* Ag2CO3 [P21/m]: DFT-r2SCAN pressure coefficient of the band gap dE_g/dP 13.8 meV/GPa, calculated band gap volume deformation potential -0.64 eV, calculated logarithmic volume derivative of the minimum direct bandgap -0.61 eV, bulk modulus of elasticity 46.3 GPa
* pretulite (scandium phosphate): OFR2 (remark: doubtful: it includes the strain energy of another functional's geometry) E_f -2.94 eV/atom
* Ca₆HfSe₅S₃ [Fmm2]: MACE-MPA-0 (machine-learned potential) E_f -1.96 eV/atom
* BaSrLa₄Cd₂O₁₀ [I422], in the unit cell of BaSrLa₄Zn₂O₁₀: DFT-HSE06 calculated band-gap energy 4.29 eV
* Dy₃Pd₂Ga₉ [Immm]: DFT-r2SCAN C44 75.0 GPa, C55 66.6 GPa, C66 63.2 GPa
* ScIr₄Ga₃ [P4/mmm]: DFT-r2SCAN absorption cross section per unit volume of a small sphere in water from 400 to 700 nm 11 μm²/μm³, absorption cross section per unit volume of a small sphere in water from 700 to 1350 nm 6.5 μm²/μm³
* In₃P₂As [P6₃mc]: DFT-HSE06 volume 26.6 A^3/atom
* BaBiBS4 [C2/m], interstitial H, in the growth that favours it most: r2SCAN with HSE06 band edges formation energy (charge +1, Fermi level at VBM) -0.59 eV, formation energy (charge -1, Fermi level at VBM) 2.90 eV
* Ca₂HfZrAs₄ [P2/m]: DFT-r2SCAN C11 148 GPa, C12 38.0 GPa, C13 48.4 GPa, C22 148 GPa, C23 48.9 GPa, C33 132 GPa
* Pd4PtAu3 [I4/mmm]: DFT-r2SCAN reflectivity (450 nm) 58 %, reflectivity (550 nm) 63 %, reflectivity (633 nm) 66 %, reflectivity (650 nm) 67 %
* VRh₈Ga₂ [C2/m]: DFT-r2SCAN shortest Rh–Ga bond length 2.57 Å, shortest Rh–Rh distance 2.59 Å, shortest V–Rh bond length 2.59 Å
* δ-tungsten mononitride [P6̄m2]: DFT-r2SCAN E_f -0.15 eV/atom; vs measured: formation enthalpy = -24.5 kJ/mol (δ, WC-type, 298 K)
* Co₃Ni₇ [C2/m]: DFT-r2SCAN magnetic moment per atom 1.08 Bohr magnetons per atom
* SrRuTeO₆ [P312], -1.6% [0001] uniaxial strain: BEEF-vdW volume 14.6 A^3/atom
* NaTi₂O₄ [Pnma]: r2SCAN+U fractional change in magnetic moment per fractional change in volume 0.26, bulk modulus of elasticity 157 GPa
* LaIr₂GaSi [P4/nmm]: DFT-r2SCAN colour parameter L* 75, colour parameter a* -3, b* coordinate in CIELAB colour space -1, C*_ab 3